crystal  symmetry  system  method  remark  result
Sc4W2Ge3C3  C2/c, No. 15  -  DFT-r2SCAN  -  volume per atom 15 A^3/atom
CsCuTcBr6  P312, No. 149  -  DFT-HSE06  -  computed VBM–CBM gap 1.4 eV
C8H10F3N3O3  P-1, No. 2  -  r2SCAN+rVV10  -  m* of holes at 12° from the c-axis 1.4 m_e; effective hole mass along a direction tilted 16° from the normal to the b–c plane 3.5 m_e
Ti2MnSi3  P6_3/mmc, No. 194  -  DFT-r2SCAN  -  PDOS(E_F) of titanium 3d orbitals per eV per atom of Ti 0.97; PDOS(E_F) of manganese 3d orbitals per eV per atom of Mn 1.00; PDOS(E_F) of silicon 3p orbitals per eV per atom of Si 0.10
In2Al2P3As  R3m, No. 160  uniaxial strain ∥ [0001]: +1%  DD-RSH-CAM  -  computed E_g^dir 1.671 eV
Fr4NaBr5  I4, No. 79  -  r2SCAN+rVV10  -  E_hull 84 meV atom⁻¹; calculated density 4.89 g/cm3; ΔH_f (incl. SOC) -1.871 eV/atom
Cs6GaSb3  P2_1/m, No. 11  -  r2SCAN+rVV10  -  bulk-to-shear modulus ratio 1.64; P-wave velocity V_P 2.40 km/s; shear sound velocity 1.39 km/s; average sound speed v_avg 1.54 km/s; T_Debye 131 K; κ_ph,min 0.23 W/m·K
cubic double perovskite Rb2KBiF6  -  -  r2SCAN shifted to the HSE06 gap  -  optical absorption edge at 10 μm⁻¹ (direct transitions only) 6.24 eV; 589 nm absorption coefficient due to k-conserving transitions 0.00 per μm; theoretical maximum power conversion efficiency of a 0.5 μm thick solar cell from direct absorption 0.0 %
Ca4Ta6O19  I23, No. 197  -  DFT-r2SCAN  without LO-TO splitting  top zone-centre optical mode 826 cm⁻¹
c-Si  -  Ge(Si)–Si(i) complex  DFT-r2SCAN  -  trap level E_t − E_v (2+/0) 0.44 eV; acceptor ionization energy (0/-) 0.81 eV
Ra2LuPuO6  Fm-3m, No. 225  -  DFT-r2SCAN  -  density-of-states mass of conduction electrons 20 m_e; N_c at room temperature 2.2e+21 cm⁻³; separation between the lowest conduction band and the next one of the same spin 0.60 eV; hole effective mass m_h* 9.1 m_e; hole DOS mass m_dh 10 m_e; VB effective density of states at room temperature 8.2e+20 cm⁻³
Ga4P3Sb  I-42m, No. 121  -  DFT-r2SCAN  without LO-TO splitting  top zone-centre optical mode 368 cm⁻¹
Fm-3m ceria(111) covered by P-6m2 gallium selenide (0001)  -  -  r2SCAN+rVV10 with HSE06 band edges  -  valence band lineup (GaSe measured from CeO2) 1.31 eV; conduction band lineup (GaSe measured from CeO2) -0.39 eV
ZrMn6Ge6  P6/mmm, No. 191  dilute Pd solute  DFT-r2SCAN  it replaces Mn; with a chemical potential of -0.31 eV for the replaced atom  solution enthalpy referenced to the pure solute element 0.13 eV
Li2EuSiS4  I-42m, No. 121  -  r2SCAN+U  -  average spin moment per Eu atom including induced moments 6.99 μB
K3FeO3  C2/m, No. 12  T = 300 K  r2SCAN+U  -  50% thermal conductivity accumulation frequency at 100 nm grain size 54 cm⁻¹; 90% thermal conductivity accumulation frequency at 100 nm grain size 274 cm⁻¹
B0.927Ga0.073As  F-43m, No. 216  random alloy  DFT-HSE06  -  computed VBM–CBM gap 1.8 eV
KGaO2  P-3m1  -  DFT-PBEsol  -  min. optical phonon freq. at Γ (imag. as negative) 95.75 cm⁻¹; mean electronic dielectric constant ε_∞ 3.744; Tr(κ_L)/3 at room temperature 9.183 W/m·K; κ_lat ⊥ c at room temperature 9.781 W/m·K; lattice thermal conductivity parallel to c (300 K) 7.988 W/m·K; Tr(κ_L)/3 at room temperature with zero isotopic mass variance 9.250 W/m·K
In7N3Sb4  R3, No. 146  -  DFT-PBEsol  -  volume per atom 24 A^3/atom
orthorhombic CuGeO3  -  point defect V(Ge)[0], germanium-rich environment  r2SCAN+rVV10  -  formation energy before relaxation 10.67 eV; net magnetic moment change Δμ 2 μB
CsRbHOCl  Cm, No. 8  point defect O(i)[0], relative to the pure elements, supercell of 30 atoms  MACE-MPA-0 (machine-learned potential)  doubtful  E_f 0.4 eV
Sr2HfNbO6  P4/mmm, No. 123  -  DFT-HSE06  -  computed VBM–CBM gap 0.0 eV
BaNi2Sb2  C2/m, No. 12  -  DFT-r2SCAN  -  unscreened Drude plasma frequency ħω_p 3.70 eV; smallest principal value of unscreened ħω_p 3.13 eV; lowest plasmon energy 12.33 eV; −ε_1/ε_2 at 633 nm 0.30; α_s (opaque sample) 50 %; daylight transmittance of a 10 nm film 51 %
Na2AgAsS4  Pmn2_1, No. 31  -  DFT-r2SCAN  -  calculated density 2.983 g/cm3; average nearest-neighbour interatomic distance 2.354 Å; lattice parameter a 7.866 Å; lattice constant b 7.444 Å; c 6.787 Å; average distance between Ag and its 4 nearest neighbours 2.575 Å